Simulation summary

r2SCAN run on Al3Pt4Zr2 (Cmce, orthorhombic) finished: free-carrier plasma frequency = 2.51 eV, rms electron group velocity at E_F = 2.85 ×10⁵ m/s, ρ_0 × λ = 23.9 ×10⁻¹⁶ Ω m², lowest plasma frequency ω_p = 2.46 eV, highest plasma frequency ω_p in any direction = 2.62 eV, ρλ product along the best axis = 20.8 ×10⁻¹⁶ Ω m²
r2SCAN run on B2InO6Sc (R-3, rhombohedral) finished: mass density = 4.49 g/cm3, energy above the convex hull of competing phases = -3 meV per atom, cohesive energy = 6.37 eV atom⁻¹
r²SCAN+rVV10 run on C18H10CrO5 (P-1, triclinic) finished: Cr 3d PDOS per atom integrated over occupied states = 5.2, barycentre of the filled part of the Cr 3d band referenced to the valence band edge E_v = -1.34 eV, H 1s PDOS per atom integrated over occupied states = 0.7, barycentre of the filled part of the H 1s band referenced to the valence band edge E_v = -6.37 eV, C 2p PDOS per atom integrated over occupied states = 2.6, barycentre of the filled part of the C 2p band referenced to the valence band edge E_v = -5.47 eV
r²SCAN+rVV10 run on Ga2Mg2S5 (P-3m1, trigonal) finished: 298 K rms displacement ⟨u_c²⟩^(1/2) of magnesium atoms = 0.107 Å, root-mean-square displacement of magnesium perpendicular to the c axis at 298 K = 0.103 Å, 298 K rms displacement ⟨u_c²⟩^(1/2) of gallium atoms = 0.099 Å, root-mean-square displacement of gallium perpendicular to the c axis at 298 K = 0.093 Å, 298 K rms displacement ⟨u_c²⟩^(1/2) of sulfur atoms = 0.096 Å, root-mean-square displacement of sulfur perpendicular to the c axis at 298 K = 0.095 Å
r2SCAN run on copper germanium selenide (Cc, monoclinic) finished: E_above_hull = 12 meV per atom, cohesive energy = 3.50 eV atom⁻¹, mass density = 5.61 g/cm3 [observed: Cu2GeSe3 (Imm2): density = 5.57 g/cm³]
r²SCAN+rVV10 run on As2P (C2/m), at 300 K finished: phonon thermal conductivity (κ_ph) = 13 W/mK, lattice contribution to thermal conductivity in the isotopically pure limit = 13 W/mK, lattice thermal conductivity κ_L for 100 nm grains = 7.0 W/mK, lattice thermal diffusivity = 8.7 mm²/s, heat capacity at constant volume (C_v) = 1.46 MJ/(m³ K), specific-heat-weighted anharmonic phonon linewidth in percent of frequency = 0.57
PBEsol+DMFT at 600 K with a fixed double counting, paramagnetic run on Co2Pd4Sb3Sc5Sn2 (I-4m2, tetragonal), double counting: fixed, bands: pbesol, kelvin: 600 finished: DMFT gap in the paramagnetic phase = 0.0 eV, m*/m_band (DMFT) = 2.33, γ per formula unit (DMFT) = 64.4 mJ/(mol K²), largest long-lived local moment along one axis in paramagnetic DMFT = 0.80 Bohr magnetons, max. local √⟨m_z²⟩ (DMFT) = 1.55 Bohr magnetons
r²SCAN+rVV10 run on OsO3F2 (P21/c), 189Os Mössbauer spectrum finished: Os Mössbauer isomer shift with respect to the ¹⁸⁹Ir source = -2.95 mm/s
r2SCAN run on La2RuSn4 (Amm2, orthorhombic) finished: shear modulus G = 28.8 GPa, Young's modulus = 75.8 GPa, Poisson's ratio ν = 0.32, mass density = 7.49 g/cm3, bulk modulus = 68.5 GPa, universal anisotropy factor A_U = 0.33
r²SCAN+SOC run on silver hexafluorotantalate (P42/mcm, tetragonal), free carriers (electrons) (remark: The electrons are so heavy that they may hop rather than move in bands, which the calculation assumes) finished: peak relaxation-time-normalized power factor at 300 K = 3.5 ×10¹⁰ W/(m K² s), peak relaxation-time-normalized power factor at 600 K = 4.2 ×10¹⁰ W/(m K² s), peak relaxation-time-normalized power factor at 900 K = 3.5 ×10¹⁰ W/(m K² s)
r²SCAN+U run on Ni4CoO8 (R-3m) finished: net magnetic moment μ = 0.1 μB per atom
r²SCAN+SOC run on Cu8GeSn (P422, tetragonal), +1% axial strain in the [110] direction finished: average DOS within approximately ±0.2 eV of the Fermi level = 0.236 states/eV per atom, E(ε) − E(0) = 0.477 meV per atom, longitudinal stress in uniaxial tension (+) or compression (−) = 1.136 GPa
r2SCAN run on O6Te2Tl (Fd-3m, cubic) finished: opaque-surface solar absorptance α_sol = 69 %, visible light transmittance of a 10 nm film = 95 %, mean imaginary part of the interband dielectric function from 800 to 2500 nm = 11
HSE06 run on D023 InPd3 finished: softest optical mode frequency at q = 0 (negative if unstable) = 101.6 cm-1
r²SCAN+SOC run on eta-CCr3Nb3, free carriers (electrons) (remark: The undoped crystal's own electrons and holes change the coefficient by 10 μV/K or more up to 10²¹ per cm³ at 300 K, up to 10²¹ at 600 K and up to 10²¹ at 900 K, and the second set's often at heavier doping and lower temperature too. Those values hang on the overlap, and on giving electrons and holes the same relaxation time. r2SCAN can close a real gap. HSE06 gives these bands no gap) finished: Seebeck coefficient at 900 K and a carrier concentration of 1e+18 cm⁻³ = -17 μV/K, Seebeck coefficient at 900 K and a carrier concentration of 1e+19 cm⁻³ = -17 μV/K, Seebeck coefficient at 900 K and a carrier concentration of 1e+20 cm⁻³ = -18 μV/K, Seebeck coefficient at 900 K and a carrier concentration of 1e+21 cm⁻³ = -29 μV/K
r2SCAN run on BiGeSbO6 (P-31c) finished: total (electronic + ionic) dielectric constant = 24
r²SCAN+rVV10 run on amorphous Si70Y30 oxynitride with 31% N (remark: a learned potential made the glass) finished: specific heat capacity in the harmonic approximation at 500 K = 0.744 kJ/(kg K), specific heat capacity in the harmonic approximation at 600 K = 0.787 kJ/(kg K)
a thermal average over PBEsol's bands (fitted to HSE06's) run on BiMgO6Sb (P42nm, tetragonal), carriers: electrons finished: HSE06 conductivity effective mass of electrons = 0.284 m_e
r²SCAN+SOC run on zirconium(I) chloride (R-3m, rhombohedral) (remark: The undoped crystal's own electrons and holes change the coefficient by 10 μV/K or more up to 10²⁰ per cm³ at 300 K, up to 10²⁰ at 600 K and up to 10²¹ at 900 K, and the second set's often at heavier doping and lower temperature too. Those values, of which some even have their sign reversed, hang on the overlap, and on giving electrons and holes the same relaxation time. r2SCAN can close a real gap. HSE06 gives these bands no gap) finished: intrinsic a-axis thermopower at 300 K = -38 μV/K, intrinsic a-axis thermopower at 600 K = -43 μV/K, intrinsic a-axis thermopower at 900 K = -46 μV/K, intrinsic Seebeck coefficient along the c axis at 300 K = -74 μV/K, intrinsic Seebeck coefficient along the c axis at 600 K = -113 μV/K, intrinsic Seebeck coefficient along the c axis at 900 K = -144 μV/K
HSE06 run on CdCl6CsMn (C2, monoclinic) finished: maximum absolute local magnetic moment on Mn (atomic-sphere integration) = 3.75 Bohr magnetons
r2SCAN run on olivine GeMn2S4 finished: average Bader volume per Mn atom = 11.7 Å³, average Bader volume per Ge atom = 12.9 Å³, average Bader volume per S atom = 26.3 Å³
r2SCAN run on CsGaSe2 (C2/c, monoclinic), at 2 GPa finished: softest optical mode frequency at q = 0 (negative if unstable) = 35.43 cm-1, average high-frequency dielectric constant = 4.422, n_avg (long-wavelength limit, mean over directions) = 2.103
r²SCAN+rVV10 run on Br3Ho2N (C2/m, monoclinic) finished: mean net atomic charge of Ho from Bader analysis = 1.96 e, mean net atomic charge of N from Bader analysis = -1.81 e, mean net atomic charge of Br from Bader analysis = -0.71 e
r²SCAN+rVV10 run on Au2BaSSe3Sn (P1, triclinic) finished: elastic stiffness C44 = 14.8 GPa, elastic stiffness C55 = 17.1 GPa, elastic stiffness C66 = 7.4 GPa, elastic stiffness C14 = 1.5 GPa, elastic stiffness C15 = 7.3 GPa, elastic stiffness C16 = -2.6 GPa